With r²SCAN+rVV10, we obtain for a neutral Ag vacancy in AgZn2InTe4 (I-42m) (Ag-rich) a unrelaxed formation energy of 0.95 eV.